Formula, Space group, Method, Imaginary part of the dielectric constant due to interband transitions at 0.5 eV, Imaginary part of the dielectric constant due to interband transitions at 0.75 eV, Imaginary part of the dielectric constant due to interband transitions at 1 eV, Imaginary part of the dielectric constant due to interband transitions at 1.25 eV, Imaginary part of the dielectric constant due to interband transitions at 1.5 eV, Imaginary part of the dielectric constant due to interband transitions at 2 eV
TiTaMo, Cmcm, r2SCAN meta-GGA, 87, 61, 50, 30, 30, 22